r²SCAN predicts that AuGa$_{2}$La$_{8}$ (space group C2/m, #12) has a ΔH$_{f}$ of -0.41 eV atom⁻¹.

r²SCAN+rVV10 predicts that Br$_{6}$Cs$_{2}$LiY (space group Fm-3m, #225) has a minimum Li–Br interatomic distance of 2.71 Å, a minimum Y–Br interatomic distance of 2.77 Å and a minimum Cs–Br interatomic distance of 3.88 Å.

r²SCAN gives neutral Cd on the Hg site in Cd$_{4}$HgSe$_{6}$Zn (space group P3m1, #156) (calculated in a cell of 48 atoms) an average outward relaxation of the first-neighbor shell around the defect of -0.018 Å and a maximum host-atom displacement Δr$_{max}$ of 0.023 Å.

r²SCAN + SOC predicts that CoCu$_{4}$Sc$_{5}$ (space group P4/mmm, #123) has a Co orbital moment for magnetization along the c axis of 0.043 μB and an orbital moment per Co atom (M ∥ a) of 0.044 μB.

r²SCAN+rVV10 gives Ag$_{2}$GeHgS$_{2}$Se$_{2}$ (space group C2, #5) a principal EFG component V$_{zz}$ at the Se site of -26.5 ×10²¹ V/m², a Se-site field-gradient asymmetry parameter of 0.92, a principal EFG component V$_{zz}$ at the S site of 12.5 ×10²¹ V/m², a S-site field-gradient asymmetry parameter of 0.55, an absolute value of the nuclear quadrupole coupling constant of sulfur of 20.9 MHz and a highest S NQR frequency of 11.0 MHz.

r²SCAN gives BaSrHf2O6 (space group I-42m) (remark: has imaginary modes; without LO-TO splitting) a highest optical phonon frequency at Γ of 818 cm⁻¹.

r²SCAN predicts that Ge$_{4}$Pt (space group Ccce, #68) has a mean atomic volume of 17.8 Å³ per atom.

r²SCAN with HSE06 band edges gives Pr vacancy in Pr2(HPO3)3·H2O (space group P21/c) (site 4e at 0.09 0.21 0.46, in equilibrium with the phases into which the crystal would decompose) a defect formation energy at mid-gap of 2.90 eV.

r²SCAN+rVV10 gives CLa$_{3}$Te (space group P2$_{1}$/m, #11) an elastic tensor component C$_{11}$ of 90.0 GPa, an elastic tensor component C$_{12}$ of 50.2 GPa, an elastic tensor component C$_{13}$ of 32.9 GPa, an elastic tensor component C$_{22}$ of 106 GPa, an elastic tensor component C$_{23}$ of 24.2 GPa and an elastic tensor component C$_{33}$ of 80.0 GPa.

r²SCAN predicts that Ca$_{8}$CuZn$_{2}$ (space group Cm, #8) has a mean atomic volume of 33.8 Å³ per atom.

HSE gives CuO$_{4}$Pt (space group I4$_{1}$md, #109) a calculated single-spin-channel band gap of 1.67 eV.

r²SCAN+U+rVV10 predicts that Br$_{6}$CsMnPm (space group P312, #149) has a local magnetic moment on Mn excluding 4f moments of 4.57 μB.